DFT results

compound; space group; functional; remark; result
CdSe3Sn2; P-3m1; r2SCAN; -; "conventional cell volume (6 atoms) 155.4 Å³; volume per atom 25.90 Å³"
BeCuPt; Cmcm; r2SCAN; -; unit cell volume (Z = 4) 138.6 Å³
As4Ba3In2; C2/m; r²SCAN+rVV10; -; cell volume V (Z = 2) 561.1 Å³
AlBe6F30H4In4K6NNa4; R3m; r²SCAN+rVV10; -; unit cell volume (hexagonal axes, 168 atoms) 2172 Å³
hexagonal NiSb; -; PW91; -; cell volume (4 atoms) 70.36 Å³
Ba2S4V; Pnma; r2SCAN; -; "unit cell volume 758.0 Å³; number of atoms in the cell 28"
Be8Hg30MgSe40Tc; P1; r²SCAN+rVV10; -; unit cell volume (80 atoms) 2070 Å³
GeO4Si; P21/c; PBE; -; "volume of the conventional unit cell (12 atoms) 106.5 Å³; volume per atom 8.873 Å³"
AgGaSSe; P21/c; PBE; -; "unit-cell volume 374.4 Å³; number of atoms in the cell 16; volume per atom 23.40 Å³"
rhombohedral As; -; PBE; -; "unit cell volume (hexagonal axes) 135.5 Å³; number of atoms in the cell 6; volume per atom 22.58 Å³"
AlInP2; Cm; GFN1-xTB (tight binding); -; "unit cell volume 569.6 Å³; number of formula units Z 6"
Al3Ga2Li5O10; C2/m; r2SCAN; -; "unit cell volume 332.8 Å³; number of formula units Z 2; volume per atom 8.320 Å³"
body-centered cubic W; -; r2SCAN; -; "cell volume V 31.41 Å³; number of atoms in the cell 2"
Mo5Sc; P4/mmm; HSE03; -; "unit-cell volume 97.66 Å³; number of atoms in the cell 6"
La2NiO6Ti; Fm-3m; CHGNet 0.3.0 (machine-learned potential); not the ground state; "volume of the conventional unit cell (40 atoms) 487.3 Å³; volume per atom 12.18 Å³"
C5Si5SnZr; Cm; MACE-MPA-0 (machine-learned potential); -; "cell volume V 313.4 Å³; number of atoms in the cell 24"